- Cu2AgIr (space group P4/mmm): PET-OMat-S (machine-learned potential) G_H 55.00 GPa, E_Hill 147.6 GPa, elastic modulus C11 236.3 GPa, elastic modulus C12 116.3 GPa, elastic modulus C13 133.0 GPa, elastic modulus C33 174.6 GPa
- PbSrSSe (space group R3m): MACE-MPA-0 (machine-learned potential) G_H 25.35 GPa, E_Hill 63.48 GPa, elastic modulus C11 75.41 GPa, elastic modulus C12 22.62 GPa, elastic modulus C13 30.41 GPa, elastic modulus C33 66.17 GPa
- VBaAsO6 (space group P312): PET-MAD-S 1.6 (machine-learned potential) G_H 43.39 GPa, E_Hill 115.0 GPa, elastic modulus C11 230.1 GPa, elastic modulus C12 113.3 GPa, elastic modulus C13 58.46 GPa, elastic modulus C33 129.2 GPa
- Co2CaBaSi2 (space group P4mm): MACE-MPA-0 (machine-learned potential) (remark: doubtful: it relaxed to a cell whose proportions differ from the given one's by over 8%) G_H 23.65 GPa, E_Hill 58.48 GPa, elastic modulus C11 106.6 GPa, elastic modulus C12 16.56 GPa, elastic modulus C13 23.77 GPa, elastic modulus C33 34.47 GPa
- Al6Ga2Co (space group P-62m): PET-OMat-S (machine-learned potential) G_H 33.65 GPa, E_Hill 88.83 GPa, elastic modulus C11 145.3 GPa, elastic modulus C12 49.20 GPa, elastic modulus C13 65.35 GPa, elastic modulus C33 97.70 GPa
- wurtzite SiC, starting prototype: wurtzite: DFT (PBEsol) G_H 184.7 GPa, E_Hill 433.7 GPa, elastic modulus C11 503.5 GPa, elastic modulus C12 110.3 GPa, elastic modulus C13 56.34 GPa; vs lab value: SiC (phase not stated): Young's modulus = 420 GPa (ceramic); SiC (α, P63mc): shear modulus = 191 GPa (ceramic, extrapolated to zero porosity)
- MnPt2Al (space group P4/mmm): PET-OMat-S (machine-learned potential) (remark: not the ground state) G_H 68.22 GPa, E_Hill 180.7 GPa, elastic modulus C11 266.7 GPa, elastic modulus C12 100.6 GPa, elastic modulus C13 142.1 GPa, elastic modulus C33 236.8 GPa
- SiGe5 (space group P63mc): DFT (PBEsol) G_H 48.71 GPa, E_Hill 119.2 GPa, elastic modulus C11 142.3 GPa, elastic modulus C12 41.08 GPa, elastic modulus C13 28.95 GPa, elastic modulus C33 165.4 GPa
- W2ScNaO8 (space group P-3m1): PET-OMAD-S (machine-learned potential) G_H 17.44 GPa, E_Hill 45.86 GPa, elastic modulus C11 98.52 GPa, elastic modulus C12 53.57 GPa, elastic modulus C13 19.46 GPa, elastic modulus C33 41.61 GPa
- MnRu5Ga4 (space group P4/mmm): PET-OMat-S (machine-learned potential) G_H 88.22 GPa, E_Hill 229.6 GPa, elastic modulus C11 283.1 GPa, elastic modulus C12 150.1 GPa, elastic modulus C13 145.2 GPa, elastic modulus C33 287.1 GPa
- VIr3 (space group Pm-3m): PET-OMAD-S (machine-learned potential) G_H 213.1 GPa, E_Hill 524.2 GPa, elastic modulus C11 528.6 GPa, elastic modulus C12 220.6 GPa, elastic modulus C44 264.9 GPa, ν_H 0.230
- Rh3Co2Ta3 (space group Cmmm): SevenNet-0 (machine-learned potential) G_H 34.42 GPa, E_Hill 97.91 GPa, maximum phonon frequency at Γ (simulation cell) 181.4 cm-1, mixing enthalpy with respect to Cmmm Ta3Rh5 and Cmmm Ta3Co5 57.15 meV atom⁻¹, ν_H 0.422, polycrystalline longitudinal sound velocity 4.321 km s⁻¹
- Ga4NiCoBa2 (space group P-1): PET-OMat-S (machine-learned potential) G_H 22.40 GPa, E_Hill 58.48 GPa, maximum phonon frequency at Γ (simulation cell) 221.4 cm-1, mixing enthalpy with respect to Cmcm BaNiGa2 and Cmcm BaCoGa2 -1.302 meV atom⁻¹, ν_H 0.305, polycrystalline longitudinal sound velocity 3.593 km s⁻¹
- NiTiGe (space group Pnma): r2SCAN meta-GGA G_H 91.49 GPa, E_Hill 232.9 GPa, ν_H 0.273, polycrystalline longitudinal sound velocity 6.368 km s⁻¹, polycrystalline shear wave velocity 3.558 km s⁻¹, Debye temperature derived from elastic moduli 492.6 K
- ordered In0.2Ga0.8As (space group I-4m2): GFN1-xTB (tight binding) G_H 25.09 GPa, E_Hill 65.94 GPa, elastic modulus C11 98.14 GPa, elastic modulus C12 31.84 GPa, elastic modulus C13 47.01 GPa, elastic modulus C33 83.71 GPa
- Nb2TiCN2 (space group I4mm): PET-OMAD-S (machine-learned potential) G_H 169.7 GPa, E_Hill 422.0 GPa, elastic modulus C11 493.9 GPa, elastic modulus C12 245.7 GPa, elastic modulus C13 105.1 GPa, elastic modulus C33 568.5 GPa
- half-Heusler TiPtGe (space group F-43m): HISS G_H 77.24 GPa, E_Hill 203.3 GPa, elastic modulus C11 253.1 GPa, elastic modulus C12 149.5 GPa, elastic modulus C44 101.0 GPa, ν_H 0.316
- Zr3TiC2Ga2 (space group P3m1), in the Zr3TiC2Sn2 lattice: PET-MAD-S 1.6 (machine-learned potential) G_H 77.81 GPa, E_Hill 180.9 GPa, elastic modulus C11 230.4 GPa, elastic modulus C12 42.39 GPa, elastic modulus C13 30.16 GPa, elastic modulus C33 154.1 GPa
- AuAgCs2Se2 (space group P-6m2): PET-MAD-S 1.6 (machine-learned potential) G_H 16.91 GPa, E_Hill 42.91 GPa, elastic modulus C11 68.02 GPa, elastic modulus C12 27.64 GPa, elastic modulus C13 15.98 GPa, elastic modulus C33 38.47 GPa